intermetallic Hf2Au (I4/mmm) by r2SCAN → C11 233 GPa, C12 79.9 GPa, C13 120 GPa, C33 191 GPa, C44 90.1 GPa, C66 54.2 GPa
β-Al2Te3 by r²SCAN+rVV10 → C11 59.1 GPa, C12 14.3 GPa, C13 5.5 GPa, C22 32.5 GPa, C23 8.7 GPa, C33 25.9 GPa
NdCrB4 (Pbam) by r2SCAN → C44 202 GPa, C55 201 GPa, C66 190 GPa
manganese titanium selenide (MnTi5Se10) (P-1) by r2SCAN → C11 120 GPa, C12 19.6 GPa, C13 25.9 GPa, C22 61.7 GPa, C23 27.5 GPa, C33 95.8 GPa